- KLiS [P4/nmm]: r2SCAN shortest Li–S bond length 2.52 Å, shortest K–Li bond length 3.20 Å
- Y₂CF₂ [P-3m1]: r2SCAN shifted to the HSE06 gap computed absorption edge offset above Eg 0.20 eV, direct optical absorption onset E_onset at 10 μm⁻¹ 2.29 eV, α at 589 nm (direct transitions only) 0.00 per μm, ideal solar cell efficiency for a 0.5 μm thick absorber with direct absorption only 17.4 %
- In₃AlSbAs₃ [Amm2]: LDA B0 59 GPa
- Y₄PSe₃ [Cmmm]: r2SCAN spectral position of the reflectivity minimum 500 nm, dip reflectance 10 %
- Au₂(Se₂O₅)(SeO₃)₂ [C2/c]: HSE06 computed smallest direct gap 3.26 eV, computed band gap including spin-orbit coupling 3.07 eV, computed smallest same-k valence-to-conduction gap with SOC 3.34 eV
- Ti₃Ni₂Si₄ [C2/m]: r2SCAN optical dielectric constant (real part, 633 nm) 3.0, ε2 at 633 nm 19
- Si→C substitution at the Ti₅Si₃(10-11)/Si(001) junction interface, 1.69×10¹⁴/cm²: HSE06 (remark: another sort of site lies lower; a lone dopant may differ; an idealized interface; the same calculation in r2SCAN failed its lab check) ΔΦBn (doped − undoped) -0.02 eV
- Ag2CdGeS4 [Pmn21], N on S's site, site 2a at 0 0.38 0.87: r2SCAN with HSE06 band edges no. of unpaired e⁻ (charge 0) 1, no. of unpaired e⁻ (charge -1) 0.00
- P-6m2 TaN(10-11) on I4/mcm CuAl2(101): r2SCAN+rVV10 work of separation W_sep 3.17 J m-2, shortest interatomic distance across the interface 2.55 Å, contact potential difference V_CPD -0.57 eV
- Ba2YGaS5 [P-1]: r2SCAN+rVV10 number of 5p electrons per barium atom in filled states 6.0, mean energy of the filled barium 5p states measured from the valence band edge -11.83 eV, number of 4d electrons per yttrium atom in filled states 1.7, number of 4s electrons per gallium atom in filled states 0.9, mean energy of the filled gallium 4s states measured from the valence band edge -7.56 eV, number of 4p electrons per gallium atom in filled states 1.8
- Ti₅Pd₅Pt₂ [C2/m]: r2SCAN interband ε2 at 3 eV 21, interband ε2 at 5 eV 9.5
- Sc₄Ir₂Si(0001) slab [R-3m], film 14.6 angstroms in thickness: HSE06 computed energy band gap 0.00 eV